{"compound": "MnSc2UHfN5", "space_group": "Cm", "method": "DFT-r2SCAN", "volume of the unit cell [Å³]": 241.2, "number of atoms in the cell": 20, "volume per atom [Å³]": 12.06}
{"compound": "Sr9Sn3N2", "space_group": "P-3m1", "method": "r2SCAN+rVV10", "volume of the conventional unit cell (14 atoms) [Å³]": 430.9}
{"compound": "gudmundite (FeSbS)", "method": "DFT-PBEsol", "volume of the unit cell [Å³]": 191.7, "number of atoms in the cell": 12, "volume per atom [Å³]": 15.97}
{"compound": "Y₂CuPt", "space_group": "Fm3̄m", "method": "DFT-r2SCAN", "unit cell volume (Z = 4) [Å³]": 334.6, "volume per atom [Å³]": 20.91}
{"compound": "Ca₂LaY", "space_group": "P4mm", "method": "DFT-PBEsol", "conventional cell volume (Z = 1) [Å³]": 145.3}
{"compound": "InN (indium(III) nitride)", "space_group": "P6₃/mmc", "method": "GFN1-xTB (tight binding)", "unit cell volume [Å³]": 60.74, "number of atoms in the cell": 4}
{"compound": "Pt₅Ge", "space_group": "P1̄", "method": "HSE12s", "unit-cell volume [Å³]": 90.86, "number of atoms in the cell": 6, "volume per atom [Å³]": 15.14}
{"compound": "HgIBr (mercury(II) bromide iodide)", "space_group": "I4₁md", "method": "r2SCAN+D4", "cell volume V [Å³]": 464.8, "number of formula units Z": 4, "volume per atom [Å³]": 38.73}